## SiTe3Zn (No. 12)
r2SCAN+rVV10 results
volume of the unit cell: 653.0 Å³
number of formula units Z: 4

## Sn7Y3 (No. 65)
SevenNet-0 (machine-learned potential) results
volume of the unit cell (Z = 2): 530.1 Å³

## Ti3NiS6 (R-3)
PET-MAD-S 1.6 (machine-learned potential) results
volume of the unit cell (hexagonal axes, Z = 3): 508.0 Å³

## Y2Ni2CGe2 (C2/m)
DFT-PBEsol results
volume of the unit cell: 221.3 Å³
number of formula units Z: 2
volume per atom: 15.81 Å³

## HfWS3Se (R3m)
r2SCAN+D3(BJ) results
volume of the unit cell (hexagonal axes): 368.3 Å³
number of atoms in the cell: 18

## MoN2W (No. 26)
DFT-r2SCAN results
volume of the unit cell: 80.94 Å³
number of formula units Z: 2

## B1 CTi
MACE-MPA-0 (machine-learned potential) results
volume of the unit cell (8 atoms): 81.32 Å³
volume per atom: 10.17 Å³

## C2GeO6 (No. 5)
MACE-MPA-0+D3(BJ) (machine-learned potential) results
volume of the unit cell (Z = 2): 169.9 Å³
volume per atom: 9.439 Å³

## Ga2PdPt5 (No. 139)
MACE-MPA-0 (machine-learned potential) results
volume of the unit cell (16 atoms): 244.9 Å³

## Se5TaV (No. 107)
DFT-PBEsol results
volume of the unit cell: 505.6 Å³
number of formula units Z: 2
volume per atom: 36.12 Å³

## AgS2Ti (No. 160)
DFT-PBE results
volume of the unit cell (hexagonal axes, 12 atoms): 213.4 Å³
volume per atom: 17.78 Å³

## 14H-CSi
CHGNet 0.3.0 (machine-learned potential) results
volume of the unit cell (28 atoms): 293.8 Å³

## Al4Cu2Rh (No. 65)
HSEsol results
volume of the unit cell: 196.9 Å³
number of atoms in the cell: 14

## BrCo2N (No. 115)
DFT-PBEsol results
volume of the unit cell (4 atoms): 54.46 Å³

## Ta2AlGaB2 (Pm)
DFT-PBEsol results
remark: doubtful: it relaxed to a cell whose proportions differ from the given one's by over 8%
volume of the unit cell (6 atoms): 74.03 Å³

## Hf3Sn (No. 221)
vdW-DF-cx results
volume of the unit cell: 84.36 Å³
number of formula units Z: 1